La₃Ga₅SnO₁₄ (space group P321), (10-10) face, top layer Ga, then O, from the bulk band edges by DFT-r2SCAN -> surface ionization energy 7.99 eV